First-principles data

Compound & Space group & Theory & Reflectance dip wavelength [nm] & Reflectance at the local minimum of the reflection spectrum [%] \\
\hline
Ni2Mg5La & Immm, #71 & r2SCAN & 600 & 62 \\
SrCa2Mg3 & P4/mmm & r2SCAN & 650 & 57 \\
AlZn4Mg2Ba & R-3m, #166 & r2SCAN & 410 & 67 \\
NiLa2Ge3 & P6/mmm, #191 & r2SCAN & 650 & 49 \\
Pd2MgLaP2 & P-3m1, #164 & r2SCAN & 630 & 31 \\
Ir5Hf2Ge & Pbam, #55 & r2SCAN & 620 & 51 \\
Rh7Sc4P6 & Im-3m, #229 & r2SCAN & 620 & 43 \\
AuAg3 & Pmmn, #59 & r2SCAN & 410 & 35 \\
PtPdY & Cmcm, #63 & r2SCAN & 560 & 46 \\
Mg2RhIn & P4/mmm & r2SCAN & 400 & 53 \\
AgSeS & R3m & r2SCAN & 450 & 13 \\
CrB-type YbSi & - & r2SCAN & 620 & 34 \\
Pd3Ba4Si & Pmm2, #25 & r2SCAN & 480 & 39 \\
TaMoC & P3m1 & r2SCAN & 480 & 47 \\
GaCa3Si3 & Imm2, #44 & r2SCAN & 670 & 29 \\
SbAsP2 & R3m & r²SCAN+rVV10 & 720 & 48 \\
Y2Cu4P5 & I4/mmm & r2SCAN & 410 & 33 \\
Hf4C2BiP & P-6m2 & r2SCAN & 400 & 35 \\
Au4NiMg2 & I4/mmm, #139 & r2SCAN & 720 & 64 \\
Sn2Rh & I4/mcm, #140 & r2SCAN & 460 & 46 \\
Sn4Te3Se & Cmmm, #65 & r²SCAN+rVV10 & 500 & 69 \\
MgPdGa & Pnma & r2SCAN & 420 & 41 \\
Ru4Sc5La & P4/mmm, #123 & r2SCAN & 430 & 41 \\
VCaB4 & P6/mmm, #191 & r2SCAN & 560 & 43 \\